Computed values

Within r2SCAN+rVV10, monolayer ZrSe2 on graphite is found to have an ideal work of separation (unrelaxed) of 0.292 J m⁻², an interface distance d of 3.46 Å, a WF of the contact of 4.42 eV and a vacuum-level shift ΔE_vac upon sheet adsorption of 0.763 eV.
monoclinic ordered Sc3SbTe1.5Se0.5 (space group C2/m) was studied in r2SCAN meta-GGA, where its C_abs/V of a small sphere in water (400–700 nm) equals 15 μm²/μm³ and its C_abs/V of a small sphere in water (700–1350 nm) equals 12 μm²/μm³.